Within DFT-r2SCAN, Nb2Co5Ir in Amm2 is found to have an elastic tensor component C11 of 389 GPa, an elastic tensor component C12 of 118 GPa, an elastic tensor component C13 of 113 GPa, an elastic tensor component C22 of 356 GPa, an elastic tensor component C23 of 151 GPa and an elastic tensor component C33 of 349 GPa. Within DFT-r2SCAN, Hf4AuSi4 in C2/m is found to have an elastic tensor component C11 of 318 GPa, an elastic tensor component C12 of 103 GPa, an elastic tensor component C13 of 80.7 GPa, an elastic tensor component C22 of 256 GPa, an elastic tensor component C23 of 124 GPa and an elastic tensor component C33 of 276 GPa.